Simulation summary

Task: estimate the r2SCAN result for silver fluoride (AgF) (space group F-43m).
Answer: magnetic moment 0.00 μB/formula unit

Task: estimate the PBE+U result for GdGa2Al (space group R-3m).
Answer: magnetic moment 0.00 μB/formula unit